Ca2V(HPO4)2(PO4)·H2O (C2/c) | r2SCAN+U and HSE06 | highest polar LO phonon frequency: 3617 cm^-1
SrSiTeO₆ (P312) | r2SCAN meta-GGA | highest polar LO phonon frequency: 822 cm^-1